Task: estimate the r2SCAN result for Ca3TiOS4 (space group P-1).
Answer: ρ 2.82 g cm⁻³, ΔE vs. competing phases 62 meV atom⁻¹ and cohesive energy (E_coh) 5.23 eV atom⁻¹

Q: What does r2SCAN give for CsHgBr2Cl (space group P4/mmm)?
A: The ρ is 5.25 g cm⁻³, the ΔE vs. competing phases is 29 meV atom⁻¹, the cohesive energy (E_coh) is 2.27 eV atom⁻¹ and the Fermi-level density of states is 0.09 per eV per atom.

Task: estimate the r2SCAN result for ScPdSn (space group P-62c).
Answer: ρ 7.70 g cm⁻³, ΔE vs. competing phases -37 meV atom⁻¹, cohesive energy (E_coh) 4.68 eV atom⁻¹ and Fermi-level density of states 0.33 per eV per atom

Q: What does r2SCAN give for Ga4P2AsSb (space group I-4)?
A: The ρ is 4.900 g cm⁻³, the average distance from each atom to its closest neighbor is 2.413 angstrom, the unit cell dimension a is 5.678 angstrom, the unit-cell edge length c is 11.30 angstrom and the ⟨dNN⟩ (Ga site, 4-fold coordination) is 2.458 angstrom.

Q: What does r²SCAN+rVV10 give for amorphous Hf58Si32Lu10 oxide (remark: a learned potential made the glass)?
A: The mass density is 6.931 g cm⁻³, the modulus of elasticity is 103.782 GPa, the average cation coordination number is 5.505, the average bond length is 2.005 angstrom and the formation energy per atom (E_form) is -3.455 eV atom⁻¹.

Q: What does r2SCAN give for SrYGaTe4 (space group P4122)?
A: The ρ is 5.06 g cm⁻³, the cohesive energy (E_coh) is 3.75 eV atom⁻¹ and the Fermi-level density of states is 0.063 per eV per atom.

Q: What does r²SCAN+rVV10 give for YBiTe3 (space group R3m)?
A: The ρ is 6.55 g cm⁻³, the ΔE vs. competing phases is 26 meV atom⁻¹ and the cohesive energy (E_coh) is 3.83 eV atom⁻¹.
Experimentally, YBiTe3 (Bi2Te2S type, R-3m) has a density of 6.7 g/cm³ (X-ray density).

Task: estimate the r2SCAN result for Be2HfF8 (space group P4/nnc).
Answer: ρ 4.42 g cm⁻³, ΔE vs. competing phases 26 meV atom⁻¹ and cohesive energy (E_coh) 5.65 eV atom⁻¹

Q: What does r2SCAN give for CoAlSi (space group Pnma)?
A: The ρ is 5.27 g cm⁻³, the ΔE vs. competing phases is 225 meV atom⁻¹, the cohesive energy (E_coh) is 4.54 eV atom⁻¹ and the Fermi-level density of states is 0.31 per eV per atom.

Task: estimate the r²SCAN+rVV10 result for Bi–Ta–Te–O glass (14 at.% Bi, 4.2 at.% Ta, 16.8 at.% Te and 65 at.% O) (remark: a learned potential made the glass).
Answer: mass density 7.10 g cm⁻³

Task: estimate the r²SCAN+rVV10 result for Y–Zr–Hf–Al–O glass (10.2 at.% Y, 9.8 at.% Zr, 8.7 at.% Hf, 7.6 at.% Al and 63.7 at.% O) (remark: a learned potential made the glass).
Answer: mass density 6.029 g cm⁻³, modulus of elasticity 129.300 GPa, average cation coordination number 6.077, average bond length 2.131 angstrom and formation energy per atom (E_form) -3.663 eV atom⁻¹

Q: What does r2SCAN give for Zn3MoN4 (space group Pmn21)?
A: The ρ is 5.97 g cm⁻³, the ΔE vs. competing phases is -128 meV atom⁻¹ and the cohesive energy (E_coh) is 4.01 eV atom⁻¹.

Q: What does rev-vdW-DF2 give for ScAl2CON (space group R-3m)?
A: The ρ is 3.48 g cm⁻³ and the ΔE vs. competing phases is 19 meV atom⁻¹.

Task: estimate the r²SCAN+rVV10 result for ScAlZrSe5 (space group P21/m).
Answer: ρ 4.53 g cm⁻³, ΔE vs. competing phases 10 meV atom⁻¹ and cohesive energy (E_coh) 4.94 eV atom⁻¹

Task: estimate the r²SCAN+rVV10 result for BaWC2 (space group P1).
Answer: ρ 7.20 g cm⁻³, ΔE vs. competing phases 208 meV atom⁻¹, cohesive energy (E_coh) 6.47 eV atom⁻¹ and Fermi-level density of states 0.26 per eV per atom

Q: What does r2SCAN give for V5Co (space group Cmmm)?
A: The ρ is 6.83 g cm⁻³.

Q: What does PBEsol give for MnFePtNi3 (space group Pmmm) (1 + 1 superlattice)?
A: The ρ is 11.27 g cm⁻³, the average distance from each atom to its closest neighbor is 2.497 angstrom, the unit cell dimension a is 2.619 angstrom, the b-axis length is 5.245 angstrom, the unit-cell edge length c is 10.34 angstrom and the average distance from Fe to its 12 nearest neighbors is 2.522 angstrom.

Task: estimate the r2SCAN result for Y3HfN4 (space group Cmmm).
Answer: ρ 7.60 g cm⁻³, ΔE vs. competing phases 10 meV atom⁻¹, cohesive energy (E_coh) 6.70 eV atom⁻¹ and Fermi-level density of states 0.14 per eV per atom

Task: estimate the r²SCAN+rVV10 result for GeSiTeSe glass (atomic ratio Ge:Si:Te:Se = 46:17:10:27) (remark: a learned potential made the glass).
Answer: mass density 4.56 g cm⁻³

Task: estimate the r²SCAN+U result for tungstia (WO3) (space group P6).
Answer: ρ 6.76 g cm⁻³ and ΔE vs. competing phases 9 meV atom⁻¹
In experiments on WO3 (P21/c), the density is 7.16 g/cm³ (crystalline, approximate).

Task: estimate the r²SCAN+D3(BJ) result for BiSbS2Br2 (space group P-1).
Answer: ρ 5.550 g cm⁻³, average distance from each atom to its closest neighbor 2.663 angstrom, unit cell dimension a 6.370 angstrom, b-axis length 7.270 angstrom, unit-cell edge length c 7.957 angstrom and average distance from Sb to its 5 nearest neighbors 2.771 angstrom

Task: estimate the r²SCAN+rVV10 result for chalcopyrite ZnSiSb2.
Answer: ρ 5.16 g cm⁻³, ΔE vs. competing phases 40 meV atom⁻¹ and cohesive energy (E_coh) 3.02 eV atom⁻¹

Q: What does r2SCAN give for SnZnGe2O6 (space group R3) (R3 order with 29% unlike pairs)?
A: The ρ is 6.401 g cm⁻³, the average distance from each atom to its closest neighbor is 1.936 angstrom, the unit cell dimension a is 5.279 angstrom and the unit-cell edge length c is 27.43 angstrom.

Task: estimate the r2SCAN result for Hf2TaGe2 (space group P4/mbm).
Answer: ρ 12.70 g cm⁻³, ΔE vs. competing phases -7 meV atom⁻¹, cohesive energy (E_coh) 6.39 eV atom⁻¹ and Fermi-level density of states 0.33 per eV per atom